Calculated properties

According to r2SCAN meta-GGA, orthorhombic Bi2CrO6 in No. 41 has a hole Fröhlich coupling constant of 5.12, a hole polaron binding energy of 239 meV and a ⟨ħω_LO⟩ of 43 meV.
According to r2SCAN+U, Cs3NiF7 in P4/mbm has a hole Fröhlich coupling constant of 15.4 and a ⟨ħω_LO⟩ of 22 meV.
At the r2SCAN meta-GGA level, Ti2Pd2GaSb in I-42d shows a hole Fröhlich coupling constant of 0.251, a hole polaron binding energy of 7.7 meV and a ⟨ħω_LO⟩ of 30 meV.
At the r2SCAN meta-GGA level, orthorhombic Dy2TiO5 shows a hole Fröhlich coupling constant of 3.81, a hole polaron binding energy of 289 meV and a ⟨ħω_LO⟩ of 73 meV.